Calculated properties

We ran DFT-HSE06 on chalcopyrite CuAlTe2 and found that its cell volume is 442.7 Å³ and its number of formula units Z is 4. We ran DFT-r2SCAN on AuGaSe2 (C2/m) and found that its cell volume (Z = 2) is 189.8 Å³. When Sn5Si3Ge2 (Cm, #8) is calculated with SevenNet-0 (machine-learned potential), the cell volume is 563.2 Å³ and the number of atoms in the cell is 20. When cubic SrNbO3 is calculated with DFT (LDA), the cell volume (5 atoms) is 63.65 Å³. We ran SevenNet-l3i5 (machine-learned potential) on A-Gd2O3 and found that its cell volume (Z = 1) is 72.52 Å³. When Sr2Zr2OSe5 (Amm2) is calculated with MACE-MPA-0 (machine-learned potential), the cell volume is 544.0 Å³ and the number of atoms in the cell is 20. We ran DFT-PBEsol on CaInBi2 (C2/m, #12) and found that its cell volume is 227.1 Å³, its number of atoms in the cell is 8 and its volume per atom is 28.39 Å³. We ran PET-OMat-S (machine-learned potential) on GdCoPb3 (Fmm2, #42) and found that its cell volume is 527.2 Å³ and its number of formula units Z is 4. We ran r²SCAN+rVV10 on HgSe (P1, #1) and found that its cell volume is 1111 Å³ and its number of atoms in the cell is 38. We ran r²SCAN+D3(BJ) on Li6YLuP4 (C2/m) and found that its cell volume (24 atoms) is 368.9 Å³. When MgBr2·6H2O (C2/m) is calculated with r²SCAN+rVV10, the cell volume is 445.2 Å³, the number of atoms in the cell is 42 and the volume per atom is 10.60 Å³. When Zr4CoNi (I422, #97) is calculated with DFT (LDA), the cell volume is 205.5 Å³ and the number of atoms in the cell is 12. When Li2TaNbO6 (R3, #146) is calculated with revPBE, the cell volume (hexagonal axes, 30 atoms) is 335.4 Å³. When Ba2AuBO3 (P-3m1, #164) is calculated with r²SCAN+rVV10, the cell volume is 286.9 Å³ and the number of formula units Z is 2. We ran r²SCAN+rVV10 on α-In2Se3 (R3m) and found that its cell volume (hexagonal axes, 15 atoms) is 445.1 Å³ and its volume per atom is 29.67 Å³. When SnGeSi2O8 (Imm2) is calculated with DFT-PBEsol, the cell volume is 225.0 Å³ and the number of formula units Z is 2. When NbGe3 (P-1) is calculated with DFT-r2SCAN, the cell volume is 1444 Å³, the number of formula units Z is 20 and the volume per atom is 18.05 Å³. We ran r²SCAN+rVV10 on Na2CrMoN4 (I-4, #82) and found that its cell volume is 223.8 Å³ and its number of formula units Z is 2. When β-CuGaO2 is calculated with DFT-PBEsol, the cell volume (Z = 4) is 186.6 Å³. When InAl5 (Pmmm, #47) is calculated with PET-OMat-S (machine-learned potential) (remark: doubtful: it relaxed to a cell whose proportions differ from the given one's by over 8%), the cell volume is 111.9 Å³ and the number of formula units Z is 1. We ran optPBE-vdW on MoInOCl4 (C2, #5) and found that its cell volume is 349.2 Å³ and its number of atoms in the cell is 14. When TiMnSi2 (Pmn21) is calculated with DFT-PBEsol, the cell volume is 102.7 Å³ and the number of formula units Z is 2. When GeS (Imma, #74) is calculated with vdW-DF-cx, the cell volume (Z = 4) is 218.8 Å³. When HCrSe2 (Cmcm, #63) is calculated with PET-OMat-S (machine-learned potential), the cell volume (Z = 4) is 303.4 Å³ and the volume per atom is 18.96 Å³.